First-principles data

crystal & space group & method & bulk modulus [GPa] \\
\hline
MgZnTe2 & I-42d & r2SCAN+rVV10 & 45 \\